CrP2O7 [P21, no. 4], (012) slab / r²SCAN (remark: may be polar) / specific surface energy: 0.91 J/m2
TaHSe2 [R3m, no. 160] / HSE06 / calculated smallest valence-to-conduction band separation at the same k-point: 2.63 eV / calculated band gap in the presence of spin-orbit coupling: 2.16 eV / calculated lowest direct energy gap with spin–orbit effects: 2.54 eV